First-principles data

r2SCAN+rVV10 run on CoGa2 [P4/mmm, tetragonal] finished: magnetic moment per formula unit = 0.00 μB
PBEsol run on Mn2CrSn [F-43m] (remark: doubtful) finished: total magnetization = 0.04 μB per formula unit
r2SCAN run on BaRhIn3 [Pm-3m] finished: net moment = 0.00 μB/formula unit
WC run on B2Co3Sm [P6/mmm, hexagonal] (remark: other calculations of this phase find no net moment) finished: magnetic moment = 4.78 μB per formula unit
r2SCAN+D4 run on BiTeI [P3m1] finished: total spin moment = 0.00 μB/formula unit
r2SCAN run on BiLuO6Te [P2_12_12_1, orthorhombic] finished: magnetic moment = 0.00 μB per formula unit
r2SCAN run on O6RuTaZn [P4_2nm, tetragonal] finished: total magnetization = 0.00 μB per formula unit
r2SCAN run on BaMg2Si2 [I4/mmm] finished: net magnetic moment = 0.00 μB/formula unit
rVV10 run on Ba3Gd2P4S16 [Pbcn] (remark: in its own antiferromagnetic order) finished: magnetic moment = 0.00 μB per formula unit
r2SCAN run on CuNb2Si2 [Immm, orthorhombic] finished: total spin moment = 0.00 μB/formula unit
r2SCAN+rVV10 run on Zn3Sb2 [P42/nmc] finished: total spin moment per formula unit = 0.00 μB
r2SCAN run on BiInSn6Te8 [Fm-3m] finished: total spin moment per formula unit = 0.00 μB
r2SCAN+U run on Ti2B3O8 [C2] finished: net moment per formula unit = 0.00 μB
r2SCAN run on As2H2Ni2O10Pb [C2/m, monoclinic] (remark: not the ground state) finished: total magnetic moment per formula unit = 2.00 μB
r2SCAN run on CaSn2Te3 [P4/mmm, tetragonal] finished: magnetic moment = 0.00 μB/formula unit
PBE run on Rh2Co4Ni [Imm2] (remark: another spin order may be lower) finished: total magnetization = 8.06 μB per formula unit
r2SCAN run on In2Si2Sn3 [Pm, monoclinic] finished: magnetic moment = 0.00 μB/formula unit
WC run on GdPdSb [F-43m, cubic] (remark: another spin order may be lower) finished: total magnetic moment per formula unit = 7.00 μB
r2SCAN+rVV10 run on PuSn2I6 [C2/m] finished: net magnetic moment = 5.99 μB/formula unit
r2SCAN run on InN2W [P-6m2, hexagonal] finished: net moment = 0.00 μB/formula unit
r2SCAN run on 3C-SiC [F-43m] finished: total spin moment = 0.00 μB/formula unit
r2SCAN run on CaRh2Si2 [I4/mmm, tetragonal] finished: magnetic moment = 0.00 μB/formula unit
r2SCAN+rVV10 run on O5PtY2 [Pbam, orthorhombic] finished: total magnetic moment = 0.00 μB per formula unit
PBEsol run on CoRu2 [P-3m1, trigonal] (remark: other calculations of this phase find no net moment) finished: total magnetic moment = 0.84 μB per formula unit